Zn<sub>4</sub>GeTe<sub>5</sub> in P3m1, #156 by r²SCAN+rVV10 -> ΔH<sub>f</sub> -0.41 eV atom⁻¹
tungsten nickel silicide WNiSi<sub>2</sub> in Cm, #8 by r²SCAN -> avg. NN distance at the W site (13 neighbors) 2.687 Å
barium tin nitride Ba<sub>9</sub>Sn<sub>3</sub>N<sub>2</sub> in P-3m1, #164 by HSE06 -> theoretical SOC-corrected band gap 0.00 eV
C<sub>13</sub>H<sub>16</sub>N<sub>4</sub>O<sub>7</sub> in P-1, #2 by r²SCAN+rVV10 -> effective mass of electrons 23.00 mₑ
CaCu<sub>3</sub>MnRu<sub>3</sub>O<sub>12</sub> in R-3, #148 by r²SCAN+U -> spin polarization ratio at the Fermi level 100 %
La-Rh-Pt-In compound La<sub>2</sub>RhPtIn<sub>4</sub> in Amm2, #38 by r²SCAN -> electron occupation of the 5d subshell per platinum atom 8.9, DOS-weighted average of E − E<sub>F</sub> over occupied Pt 5d states -3.52 eV, electron occupation of the 5s subshell per indium atom 1.1, DOS-weighted average of E − E<sub>F</sub> over occupied In 5s states -6.03 eV, electron occupation of the 5p subshell per indium atom 2.0, DOS-weighted average of E − E<sub>F</sub> over occupied In 5p states -2.84 eV
amorphous Ta–Hf–N (60 at.% Ta, 35 at.% Hf and 5 at.% N) by r²SCAN (remark: a learned potential made the glass; some cells are partly ordered) -> Kubo–Greenwood electrical resistivity at 300 K 164 μΩ cm
barium magnesium oxide Ba<sub>2</sub>MgO<sub>3</sub> in C2/c, #15, T/K = 300 by r²SCAN -> lattice thermal conductivity along the a axis within a single 100 nm grain 1.7 W/(m K), lattice thermal conductivity κ<sub>L</sub> of an individual 100 nm crystallite along the b axis 1.4 W/(m K), κ<sub>L</sub> along c in a single 100 nm grain 1.8 W/(m K)